Simulation summary

| Crystal | Space group | Functional | Unit cell volume [Å³] | Number of atoms in the cell |
|---|---|---|---|---|
| B4N3Sb | Pmm2 | PET-OMAD-S (machine-learned potential) | 67.06 | 8 |